First-principles data

Formula, Space group, Theory, Result
BaNiSn3, I4mm, r2SCAN, unit cell volume (Z = 2) 256.2 Å³; volume per atom 25.62 Å³
PrOs2B2, Fddd, r2SCAN, unit cell volume 608.8 Å³; number of formula units Z 8
YSc2InN4, Cmmm, PET-OMAD-S (machine-learned potential), unit cell volume 197.0 Å³; number of atoms in the cell 16; volume per atom 12.32 Å³
CaRh2Ge2, I4/mmm, r2SCAN, unit cell volume (Z = 2) 178.7 Å³
V6PtPd, P4/mmm, r2SCAN, unit cell volume 109.6 Å³; number of atoms in the cell 8; volume per atom 13.70 Å³
LaSbO3, I4mm, r2SCAN, unit cell volume (Z = 2) 166.3 Å³
Zn2GaGe, Pmma, PBEsol, unit cell volume (Z = 2) 130.5 Å³
Nb2O5, Pmmn, PBE, unit cell volume (Z = 2) 203.5 Å³